First-principles data

| compound | symmetry | system | observed | theory | remark | result |
|---|---|---|---|---|---|---|
| LaZn2AlSi | Imm2 | - | - | DFT (r2SCAN) | - | lanthanum 5d occupation number per atom 2.6; normalized first moment of the occupied La 5d projected density of states about EF -2.76 eV; lanthanum 4f occupation number per atom 0.2; normalized first moment of the occupied La 4f projected density of states about EF -1.92 eV; zinc 3d occupation number per atom 9.9; normalized first moment of the occupied Zn 3d projected density of states about EF -7.97 eV |
| FeSi-type RuSi | #198 | - | - | r2SCAN+SOC | The undoped crystal's own electrons and holes change the coefficient by 10 μV/K or more up to 10¹⁹ per cm³ at 300 K, up to 10²¹ at 600 K and up to 10²¹ at 900 K, and the second set's often at heavier doping and lower temperature too. Those values, of which some even have their sign reversed, hang on the gap, and on giving electrons and holes the same relaxation time. HSE06 gives these bands a gap of 0.64 eV | undoped Seebeck coefficient at 300 K -116 μV K⁻¹; undoped Seebeck coefficient at 600 K -68 μV K⁻¹; undoped Seebeck coefficient at 900 K -35 μV K⁻¹ |
| LaNiTeO₆ | #149 | - | - | DFT (r2SCAN) | - | density 5.91 g/cm³; formation energy ΔEcp relative to the most competing phases -35 meV per atom; cohesive energy 5.03 eV/atom |
| brownmillerite Ca₂Al₂O₅ | - | - | - | DFT (r2SCAN) | - | maximum directional lattice thermal conductivity at 600 K from the Boltzmann transport equation with r2SCAN 3.53 W/m-K |
| Bi₃Se₄ | #166 | - | - | r2SCAN+rVV10 | - | interband ε2 at 0.5 eV 45; interband ε2 at 0.75 eV 18; interband ε2 at 1 eV 13; interband ε2 at 1.25 eV 11; interband ε2 at 1.5 eV 8.7; interband ε2 at 2 eV 14 |
| Eu₃Ga₂ | #15 | - | - | DFT (r2SCAN) | - | resistivity × MFP, worst axis 54.1 ×10⁻¹⁶ Ω m² |
| ScGeF₇ | #11 | - | - | DFT (r2SCAN) | - | VB1–VB2 splitting 0.05 eV |
| chalcopyrite CuGaS2 | I-42d | electrons | - | HSE06+SOC | - | (PF/τ)_max (300 K) 1.8 ×10¹⁰ W/(m K² s); (PF/τ)_max (600 K) 4.8 ×10¹⁰ W/(m K² s); (PF/τ)_max (900 K) 8.5 ×10¹⁰ W/(m K² s) |
| Fr₂AgGaF₆ | #225 | (111) biaxial strain, ε = -0.75% | - | DFT (r2SCAN) | - | lowest zone-centre optic mode frequency (negative when imaginary) 61.45 cm-1 |
| K₂Ba₃Ta₂Re₂O₁₃ | #63 | - | - | DFT (r2SCAN) | - | elastic shear modulus 89 GPa; Young's modulus 226 GPa |
| MgPtPd₂ | #123 | - | - | MS1 | - | V/N 14.8 A^3/atom |
| CuAg₂C₃N₃S₃ | #8 | - | - | PET-OMAD-S (machine-learned potential) | - | V/N 19.8 A^3/atom |
| Ta14NbRh | Cmmm | - | - | DFT (r2SCAN) | - | bare Drude plasma energy 5.38 eV; minimum unscreened ħω_p over polarizations 4.18 eV; position of the lowest plasmon resonance 22.15 eV; LSPR quality factor −ε′/ε″ (λ = 633 nm) 0.36; fraction of incident sunlight absorbed by an opaque specimen 33 %; luminous transmittance of a 10 nm thick film 26 % |
| CaLa₂Pd₂ | #127 | Caᵢ⁰ defect, supercell size: 30 atoms, reference: pure elements | - | TM | doubtful: it includes the strain energy of another functional's geometry | defect formation enthalpy ΔHf 2.39 eV |
| Ba₅Cr₅O₁₄ | #164 | - | - | r2SCAN+U | - | net magnetization 0.00 μ_B/atom |
| BiTeI on Sb2Te3 | - | - | - | HSE06 with r2SCAN's spin-orbit shift | - | computed Eg(bottom layer) 0.718 eV; computed Eg(top layer) 1.17 eV |
| KAuCl₄ | #14 | free carriers (electrons) | - | r2SCAN+SOC | - | thermoelectric power (TEP) at 900 K with doping of 1e+18 per cubic centimetre -698 μV K⁻¹; thermoelectric power (TEP) at 900 K with doping of 1e+19 per cubic centimetre -501 μV K⁻¹; thermoelectric power (TEP) at 900 K with doping of 1e+20 per cubic centimetre -304 μV K⁻¹; thermoelectric power (TEP) at 900 K with doping of 1e+21 per cubic centimetre -111 μV K⁻¹ |
| Mn₃CrO₈ | #166 | - | - | r2SCAN+U+rVV10 | - | net magnetic moment of the monolayer 11 μB per formula unit; layer thickness between outermost atomic planes 1.90 angstrom; single-layer strain on separation from the parent crystal -0.2 %; interlayer distance in the bulk crystal 4.40 angstrom; shortest interlayer contact distance d_min 3.01 angstrom |
| CoB | #194 | - | CoB (Pnma): resistivity = 76 μΩ cm (298 K) | DFT-PBEsol | - | ab-plane electron-phonon resistivity at 300 K 8.152 uOhm cm; c-axis ρe-ph at 300 K 4.682 uOhm cm; λ 0.119; electronic mean free path at T = 300 K 22.78 nm |
| LaMgCuP₂ | #156 | free carriers (electrons) | - | HSE06+SOC | - | thermoelectric power (TEP) at 900 K with doping of 1e+18 per cubic centimetre -618 μV K⁻¹; thermoelectric power (TEP) at 900 K with doping of 1e+19 per cubic centimetre -512 μV K⁻¹; thermoelectric power (TEP) at 900 K with doping of 1e+20 per cubic centimetre -319 μV K⁻¹; thermoelectric power (TEP) at 900 K with doping of 1e+21 per cubic centimetre -146 μV K⁻¹ |
| MgFeGaO₄ | #91 | - | - | DFT (r2SCAN) | - | elastic shear modulus 94 GPa; Young's modulus 241 GPa |
| α-FeSi2 on Si(110), with segregated Be | - | - | - | DFT (r2SCAN) | - | interfacial energy γ 1.18 J m-2 |
| In₂MoO₆ | #136 | at T = 600 K | - | DFT (r2SCAN) | - | lattice thermal conductivity κL in the a direction 4.0 W/m-K; lattice thermal conductivity along the b axis 4.0 W/m-K; κ_lat (c axis) 3.9 W/m-K |
| GaGeBr₅ | #9 | - | - | r2SCAN+rVV10 | - | effective hole mass 4° away from the [101̄] direction 0.52 m_0; effective hole mass 10° away from the [101] direction 1.0 m_0; b-axis hole mass mh,b 9.3 m_0 |
| HfZrO₄ | #7 | F_O-Y_Hf complex, ordered alloy phase | - | hybrid DFT (HSE06) | - | E_bind (positive means attraction) for F_O⁺ + Y_Hf⁰ → (F_O–Y_Hf)⁺ 0.21 eV; E_bind (positive means attraction) for F_O⁺ + Y_Hf⁻ → (F_O–Y_Hf)⁰ 0.38 eV; E_bind (positive means attraction) for F_O⁻ + Y_Hf⁻ → (F_O–Y_Hf)²⁻ 0.26 eV |
| Sr₂TaN₃ | #36 | W_Ta defect | - | r2SCAN with HSE06 band edges | further charges may be stable | E_ZPL (hole capture, initial charge 0) 2.65 eV; E_rel (h⁺ capture at q = 0) 0.81 eV; mean energy of the phonons coupled to hole capture by a centre of charge 0 68 meV; Huang–Rhys factor S (lower bound, hole capture, q = 0) 11.9; classical activation energy for non-radiative capture of a hole by the defect with charge 0 1.05 eV; emission maximum assuming radiative hole capture by a center of charge 0 1.84 eV |
| VO(SeO₃) | #14 | - | - | r2SCAN+U | - | enthalpy of formation -1.67 eV/atom |
| Sr₂RuAlO₆ | #225 | +1.5% biaxial strain parallel to (001), zero out-of-plane strain | - | DFT-PBEsol | not the ground state | lowest zone-centre optic mode frequency (negative when imaginary) -46.71 cm-1 |
| SrGa₂As₂O₇ | #155 | - | - | DFT (r2SCAN) | - | bulk modulus B0 68 GPa |
| Au₂Zn₈In | #12 | - | - | DFT (r2SCAN) | - | V/N 16.8 A^3/atom |
| CuHg(SeO3)2 | P21/c | - | - | r2SCAN+U | - | energy above the convex hull 0.0 meV per atom; density 5.81 g/cm³; ΔEf with SOC -0.832 eV/atom |
| BaZnGa2Si | Imm2 | - | - | DFT (r2SCAN) | - | average Bader volume of Ba 25.2 Å³; average Bader volume of Zn 17.8 Å³; average Bader volume of Ga 20.2 Å³; average Bader volume of Si 23.6 Å³ |